DFT results

compound; space group; system; measured; method; remark; computed energy gap [eV]
Li2RaGeSe4; I-42m; -1.6% uniaxial strain along [100]; -; DFT-HSE06; -; 2.5
CdZn2STe2; I-4m2, No. 119; +3% strain along the [001] axis, no transverse cell relaxation; -; DD-PBE0; -; 1.5
Ba2MgGa3Al4; P-4m2, No. 115; -; -; DFT-r2SCAN; -; 0.0
CsCl-type GdCu; -; -; -; HSEsol; -; 0.0
Cs2AgBiBr6; Fm-3m; +2.4% biaxial strain in the (001) plane; unstrained Cs2AgBiBr6 (double perovskite, Fm-3m): band gap 1.95 eV; HSE06@PBE; -; 1.9
Ta6Nb3Te2S3; P21/m, No. 11; -; -; r2SCAN+rVV10; -; 0.0
Ba5SrZn6; Cmmm, No. 65; -; -; DFT-r2SCAN; -; 0.0
Ba3In2Sb4; Pnma; no spin; -; DFT-r2SCAN; -; 0.4
K2AgAuF6; I4/mmm; -; -; DFT-HSE06; -; 1.0
Hf3TiRh2; P4/mmm; -; -; DFT-r2SCAN; -; 0.0
CrN2H2; P63/mmc; -; -; r2SCAN+rVV10; -; 1.2
NaHg2AlF8; C2/m, No. 12; -; -; DFT-HSE06; -; 4.1
VSb2; I4/mcm, No. 140; -; -; HSEsol; -; 0.0
C3H12AlN; R3m, No. 160; keeping the C3H12GaN lattice; -; RS-DDH; -; 8.6
Sm2Te4O11; C2/c, No. 15; -; -; DFT-HSE06; 4f levels left out; 4.6
LaCu3Ti4O12; Im-3, No. 204; -; -; DFT-HSE06; -; 0.0
CaHgGa2Br8; R-3, No. 148; -; -; DFT-HSE06; -; 2.9
C14H11ClF3N; P-1, No. 2; -; -; DFT-HSE06; -; 2.9
YInAl2N4; I-4, No. 82; +4.5% (001) biaxial strain, out-of-plane dimension fixed; -; B3PW91; -; 2.8
CoNiZrSi2; F222, No. 22; keeping the CoPdZrSi2 lattice; -; DFT-HSE06; -; 0.0
Ti3MnFe2; P4/mmm, No. 123; -; -; DFT-r2SCAN; -; 0.0
Ni2PdAl; P4/mmm, No. 123; -; -; OFR2; -; 0.0
BiNbO4; Cmc21, No. 36; +2% [100] uniaxial strain; unstrained BiNbO4 (phase not stated): band gap 2.6 eV; DFT-HSE06; -; 3.7
Ta2W3Nb2; R-3m, No. 166; -; -; BEEF-vdW; -; 0.0